At the DFT (r2SCAN) level, the (001) surface of Ca2MgMoO6 in P21/c (ending in Ca2O2 over 2 O, from the bulk band edges) shows an E_vac − E_CBM of 2.41 eV.